First-principles data

Cs2AgAcI6 in P-3m1 | r²SCAN+rVV10 | field gradient Vzz (Cs): 0.63 ×10²¹ V/m² | field gradient's asymmetry (Cs): 0.00 | quadrupole coupling size (Cs): 0.052 MHz | highest NQR line (Cs): 0.011 MHz | field gradient Vzz (Ag): 3.01 ×10²¹ V/m² | field gradient's asymmetry (Ag): 0.00
Al1 Ba1 Ca1 Pt1 in R3m | r²SCAN+rVV10 | field gradient Vzz (Ba): -10.5 ×10²¹ V/m² | field gradient's asymmetry (Ba): 0.00 | quadrupole coupling size (Ba): 60.1 MHz | highest NQR line (Ba): 30.1 MHz | field gradient's asymmetry (Ca): 0.00
Co2 In3 La3 in P-62m | r²SCAN | field gradient Vzz (La): 2.09 ×10²¹ V/m² | field gradient's asymmetry (La): 0.58 | quadrupole coupling size (La): 10.4 MHz | highest NQR line (La): 2.15 MHz | field gradient Vzz (Co): -2.07 ×10²¹ V/m² | field gradient's asymmetry (Co): 0.66
F5 K1 Mg1 Tl2 in Immm | r²SCAN | field gradient Vzz (K): 1.64 ×10²¹ V/m² | field gradient's asymmetry (K): 0.34 | quadrupole coupling size (K): 2.39 MHz | highest NQR line (K): 1.22 MHz | field gradient Vzz (Tl): -5.69 ×10²¹ V/m² | field gradient's asymmetry (Tl): 0.96
barium hexafluorotitanate in Fm-3m | r²SCAN | field gradient Vzz (Ba): 0.00 ×10²¹ V/m² | field gradient Vzz (Ti): 0.00 ×10²¹ V/m² | field gradient Vzz (F): 5.55 ×10²¹ V/m² | field gradient's asymmetry (F): 0.00
Ag1 Cu1 La1 Si2 in I-4m2 | r²SCAN | field gradient Vzz (La): 3.33 ×10²¹ V/m² | field gradient's asymmetry (La): 0.00 | quadrupole coupling size (La): 16.6 MHz | highest NQR line (La): 3.56 MHz | field gradient Vzz (Cu): -1.33 ×10²¹ V/m² | field gradient's asymmetry (Cu): 0.00
Ag2 Bi1 S4 Sb1 in Imma | r²SCAN | field gradient Vzz (Bi): -3.66 ×10²¹ V/m² | field gradient's asymmetry (Bi): 0.27 | quadrupole coupling size (Bi): 37.3 MHz | highest NQR line (Bi): 6.19 MHz | field gradient Vzz (Sb): -1.26 ×10²¹ V/m² | field gradient's asymmetry (Sb): 0.32
Cl4 Gd1 in C2/m | r²SCAN+rVV10 | field gradient Vzz (Gd): -6.03 ×10²¹ V/m² | field gradient's asymmetry (Gd): 0.84 | quadrupole coupling size (Gd): 185 MHz | highest NQR line (Gd): 103 MHz
Ca1 F6 Mg1 V1 in P-31c | r²SCAN+U | field gradient Vzz (F): -4.43 ×10²¹ V/m² | field gradient's asymmetry (F): 0.45
Au1 O5 Se2 in C2/c | r²SCAN+rVV10 | field gradient Vzz (Se): -38.0 ×10²¹ V/m² | field gradient's asymmetry (Se): 0.53
Cd1 Cs1 I4 In1 in P2_1/m | r²SCAN+rVV10 | field gradient Vzz (In): -3.38 ×10²¹ V/m² | field gradient's asymmetry (In): 0.56 | quadrupole coupling size (In): 63.1 MHz | highest NQR line (In): 10.2 MHz
Al5 Co6 Ti1 in Cmmm | r²SCAN | field gradient Vzz (Ti): -0.20 ×10²¹ V/m² | field gradient's asymmetry (Ti): 0.93 | quadrupole coupling size (Ti): 1.21 MHz | highest NQR line (Ti): 0.235 MHz